Simulation summary

We ran r²SCAN+U on Fe2 O9 Sr3 Ti1 (space group P4/mmm, #123) and found that its spectral position of the reflectivity minimum is 650 nm and its reflectance R(λ_dip) is 17 %.
We ran r²SCAN on Ga3 Rh1 Si2 Y3 (space group P-62m, #189) and found that its spectral position of the reflectivity minimum is 540 nm and its reflectance R(λ_dip) is 47 %.
We ran r²SCAN on Au1 C2 Sb1 Ti4 (space group P-6m2, #187) and found that its spectral position of the reflectivity minimum is 460 nm and its reflectance R(λ_dip) is 42 %.
We ran r²SCAN on Ga1 N2 Sn1 Zr4 (space group P-6m2, #187) and found that its spectral position of the reflectivity minimum is 660 nm and its reflectance R(λ_dip) is 51 %.
When C1 Ca2 Ru2 Si2 (space group C2/m, #12) is calculated with r²SCAN, the spectral position of the reflectivity minimum is 540 nm and the reflectance R(λ_dip) is 42 %.
When Cu1 Pt2 Ti1 (space group I4/mmm, #139) is calculated with r²SCAN, the spectral position of the reflectivity minimum is 700 nm and the reflectance R(λ_dip) is 53 %.
We ran r²SCAN+rVV10 on As1 Te2 Ti2 (space group R-3m, #166) and found that its spectral position of the reflectivity minimum is 570 nm and its reflectance R(λ_dip) is 42 %.